First-principles data

When P4/mmm FePt(001) on C2/c Li3TaO4(001) is calculated with r2SCAN+rVV10 with HSE06 band edges (remark: this method failed a lab check: a barrier's change between two metals on one substrate), the n-type Schottky barrier height is 1.77 eV and the p-type Schottky barrier height is 4.38 eV.